BEEF-vdW predicts that gaspéite (CNiO3) has a unit cell volume (hexagonal axes) of 283.5 Å³, a number of atoms in the cell of 30 and a volume per atom of 9.450 Å³.
r2SCAN meta-GGA predicts that AgAsBa2 in R-3m has a cell volume (hexagonal axes, Z = 3) of 480.3 Å³.
r2SCAN meta-GGA gives CoSb2 in I4/mcm a unit-cell volume (Z = 4) of 229.7 Å³.
r2SCAN meta-GGA predicts that ScZrN2 in R-3m has a cell volume (hexagonal axes, Z = 3) of 140.4 Å³.
PET-OMATPES (a learned potential that was trained on r2SCAN), at its own relaxed structure and not DFT's gives AgTi2 in I4/mmm a volume of the conventional unit cell (Z = 2) of 102.5 Å³ and a volume per atom of 17.08 Å³.
r2SCAN meta-GGA gives In3MnPt12 in P4/mmm a unit-cell volume of 253.9 Å³, a number of atoms in the cell of 16 and a volume per atom of 15.87 Å³.
r2SCAN meta-GGA predicts that SnSiO4 in F-43m has a conventional cell volume of 534.0 Å³, a number of atoms in the cell of 24 and a volume per atom of 22.25 Å³.
HSE06+D3 predicts that O5RbTaTi in Pnma has a unit cell volume (Z = 4) of 453.8 Å³ and a volume per atom of 14.18 Å³.
GFN1-xTB (tight binding) predicts that γ-ClCu has a unit cell volume of 167.1 Å³ and a number of atoms in the cell of 8.
optB88-vdW gives rock-salt SY in Fm-3m a unit cell volume (8 atoms) of 169.3 Å³.
r2SCAN meta-GGA gives LaO4Sb in C2/c a unit cell volume (Z = 4) of 321.4 Å³.
SevenNet-l3i5 (machine-learned potential) gives GeLi2MgO4 in C2/m a conventional cell volume of 146.9 Å³ and a number of formula units Z of 2.